At the PET-OMAD-S (machine-learned potential) level, Be2Cu4SiGeSe8 (Imm2) shows a unit cell volume (32 atoms) of 630.5 Å³ and a volume per atom of 19.70 Å³.

According to r²SCAN, CaMg4Ga2 (Cmmm) has a unit-cell volume (Z = 2) of 317.9 Å³.

At the r²SCAN level, B2CSe (I-42d) shows a cell volume V of 157.7 Å³, a number of atoms in the cell of 16 and a volume per atom of 9.858 Å³.

At the SOGGA level, Ga5Sn (Cmmm) shows a volume of the unit cell (Z = 2) of 226.8 Å³ and a volume per atom of 18.90 Å³.